Simulation summary

Within r2SCAN+U+rVV10, cesium chromium trichloride (C2/c) is found to have a number of electrons in occupied 5p states per Cs atom of 6.0, a cesium 5p band centre (filled states only, valence band top at zero) of -8.13 eV, a number of electrons in occupied 3d states per Cr atom of 4.6, a chromium 3d band centre (filled states only, valence band top at zero) of -2.06 eV, a number of electrons in occupied 3p states per Cl atom of 5.6 and a chlorine 3p band centre (filled states only, valence band top at zero) of -3.71 eV.